[r2SCAN+D3(BJ)-ATM] Cs3Te4V (I-43m, no. 217): electron effective mass = 1.13 m₀